DFT results

At the r2SCAN meta-GGA level, orthorhombic Zr3Co2Ge3 in Cmcm, No. 63 shows a density of states at the Fermi energy of 0.58 per eV per atom.

At the r2SCAN+U level, Ce4AmO9 in Imm2 shows a density of states at the Fermi energy of 0.59 per eV per atom.

At the r2SCAN meta-GGA level, cubic Mg3Ni6Ga2 in Im-3m, No. 229 shows a density of states at the Fermi energy of 0.47 per eV per atom.

According to r2SCAN meta-GGA, orthorhombic NiPtSi in Pnma, No. 62 has a density of states at the Fermi energy of 0.54 per eV per atom.